{"compound": "monoclinic SrCu₂Te₂O₆Cl₂", "space_group": "P2₁", "method": "r²SCAN", "rms displacement u_rms of Te along [100] at T = 298 K [Å]": 0.087, "square root of the b-axis mean-square displacement of Te at 298 K [Å]": 0.089, "u_rms,∥c(Te, 298 K) [Å]": 0.087, "rms displacement u_rms of Cl along [100] at T = 298 K [Å]": 0.136, "square root of the b-axis mean-square displacement of Cl at 298 K [Å]": 0.122, "u_rms,∥c(Cl, 298 K) [Å]": 0.130}
{"compound": "trigonal HfRh₂Ba₃O₉", "space_group": "P-3m1", "method": "r²SCAN", "u_rms,∥c(O, 298 K) [Å]": 0.087, "rms vibrational amplitude of oxygen in a direction perpendicular to c at 298 K [Å]": 0.090}
{"compound": "monoclinic ScAgBaTe₃", "space_group": "P2₁/m", "method": "r2SCAN+rVV10", "rms displacement u_rms of Sc along [100] at T = 298 K [Å]": 0.109, "square root of the b-axis mean-square displacement of Sc at 298 K [Å]": 0.103, "u_rms,∥c(Sc, 298 K) [Å]": 0.110, "rms displacement u_rms of Te along [100] at T = 298 K [Å]": 0.115, "square root of the b-axis mean-square displacement of Te at 298 K [Å]": 0.100, "u_rms,∥c(Te, 298 K) [Å]": 0.104}
{"compound": "orthorhombic Cd₂SiO₄", "space_group": "Fddd", "method": "r²SCAN", "rms displacement u_rms of O along [100] at T = 298 K [Å]": 0.094, "square root of the b-axis mean-square displacement of O at 298 K [Å]": 0.092, "u_rms,∥c(O, 298 K) [Å]": 0.088}
{"compound": "monoclinic FeSnP₂O₈", "space_group": "P2₁/m", "method": "r2SCAN+U", "rms displacement u_rms of P along [100] at T = 298 K [Å]": 0.074, "square root of the b-axis mean-square displacement of P at 298 K [Å]": 0.072, "u_rms,∥c(P, 298 K) [Å]": 0.066, "rms displacement u_rms of O along [100] at T = 298 K [Å]": 0.088, "square root of the b-axis mean-square displacement of O at 298 K [Å]": 0.094, "u_rms,∥c(O, 298 K) [Å]": 0.088}
{"compound": "monoclinic Cr₃Sr₅O₁₂F", "space_group": "P2₁", "method": "r2SCAN+U", "rms displacement u_rms of Sr along [100] at T = 298 K [Å]": 0.103, "square root of the b-axis mean-square displacement of Sr at 298 K [Å]": 0.086, "u_rms,∥c(Sr, 298 K) [Å]": 0.104, "rms displacement u_rms of Cr along [100] at T = 298 K [Å]": 0.082, "square root of the b-axis mean-square displacement of Cr at 298 K [Å]": 0.082, "u_rms,∥c(Cr, 298 K) [Å]": 0.083}
{"compound": "AmI2", "space_group": "P21/c", "method": "r2SCAN+rVV10", "rms displacement u_rms of Am along [100] at T = 298 K [Å]": 0.147, "square root of the b-axis mean-square displacement of Am at 298 K [Å]": 0.122, "u_rms,∥c(Am, 298 K) [Å]": 0.138, "rms displacement u_rms of I along [100] at T = 298 K [Å]": 0.150, "square root of the b-axis mean-square displacement of I at 298 K [Å]": 0.139, "u_rms,∥c(I, 298 K) [Å]": 0.147}
{"compound": "La4N2S3", "space_group": "Pnnm", "method": "r²SCAN", "rms displacement u_rms of La along [100] at T = 298 K [Å]": 0.097, "square root of the b-axis mean-square displacement of La at 298 K [Å]": 0.077, "u_rms,∥c(La, 298 K) [Å]": 0.074, "rms displacement u_rms of N along [100] at T = 298 K [Å]": 0.100, "square root of the b-axis mean-square displacement of N at 298 K [Å]": 0.085, "u_rms,∥c(N, 298 K) [Å]": 0.090}
{"compound": "rhombohedral TlRbO₂", "space_group": "R-3m", "method": "r²SCAN", "u_rms,∥c(Rb, 298 K) [Å]": 0.106, "rms vibrational amplitude of rubidium in a direction perpendicular to c at 298 K [Å]": 0.111, "u_rms,∥c(Tl, 298 K) [Å]": 0.090, "rms vibrational amplitude of thallium in a direction perpendicular to c at 298 K [Å]": 0.076, "u_rms,∥c(O, 298 K) [Å]": 0.094, "rms vibrational amplitude of oxygen in a direction perpendicular to c at 298 K [Å]": 0.097}
{"compound": "monoclinic ZrCrCuS₄", "space_group": "Cm", "method": "r²SCAN", "rms displacement u_rms of Zr along [100] at T = 298 K [Å]": 0.112, "square root of the b-axis mean-square displacement of Zr at 298 K [Å]": 0.080, "u_rms,∥c(Zr, 298 K) [Å]": 0.098, "rms displacement u_rms of S along [100] at T = 298 K [Å]": 0.088, "square root of the b-axis mean-square displacement of S at 298 K [Å]": 0.084, "u_rms,∥c(S, 298 K) [Å]": 0.090}
{"compound": "MgO", "space_group": "R-3m", "method": "r²SCAN", "u_rms,∥c(Mg, 298 K) [Å]": 0.065, "rms vibrational amplitude of magnesium in a direction perpendicular to c at 298 K [Å]": 0.064, "u_rms,∥c(O, 298 K) [Å]": 0.064, "rms vibrational amplitude of oxygen in a direction perpendicular to c at 298 K [Å]": 0.066}
{"compound": "tetragonal Hf₃Te₂", "space_group": "I4/mmm", "method": "r2SCAN+rVV10", "u_rms,∥c(Hf, 298 K) [Å]": 0.078, "rms vibrational amplitude of hafnium in a direction perpendicular to c at 298 K [Å]": 0.074, "u_rms,∥c(Te, 298 K) [Å]": 0.081, "rms vibrational amplitude of tellurium in a direction perpendicular to c at 298 K [Å]": 0.078}
{"compound": "ZrGeSe3S", "space_group": "Cmc21", "method": "r2SCAN+rVV10", "rms displacement u_rms of Zr along [100] at T = 298 K [Å]": 0.072, "square root of the b-axis mean-square displacement of Zr at 298 K [Å]": 0.100, "u_rms,∥c(Zr, 298 K) [Å]": 0.091, "rms displacement u_rms of Ge along [100] at T = 298 K [Å]": 0.090, "square root of the b-axis mean-square displacement of Ge at 298 K [Å]": 0.114, "u_rms,∥c(Ge, 298 K) [Å]": 0.095}
{"compound": "hexagonal CuNd₃GeS₇", "space_group": "P6₃", "method": "r²SCAN", "u_rms,∥c(S, 298 K) [Å]": 0.092, "rms vibrational amplitude of sulfur in a direction perpendicular to c at 298 K [Å]": 0.087}
{"compound": "triclinic CaBi₆O₂₀P₄", "space_group": "P-1", "method": "r²SCAN", "rms displacement u_rms of P along [100] at T = 298 K [Å]": 0.072, "square root of the b-axis mean-square displacement of P at 298 K [Å]": 0.076, "u_rms,∥c(P, 298 K) [Å]": 0.079, "rms displacement u_rms of O along [100] at T = 298 K [Å]": 0.100, "square root of the b-axis mean-square displacement of O at 298 K [Å]": 0.103, "u_rms,∥c(O, 298 K) [Å]": 0.102}
{"compound": "orthorhombic VBa₂N₃", "space_group": "Cmce", "method": "r²SCAN", "rms displacement u_rms of N along [100] at T = 298 K [Å]": 0.110, "square root of the b-axis mean-square displacement of N at 298 K [Å]": 0.107, "u_rms,∥c(N, 298 K) [Å]": 0.090}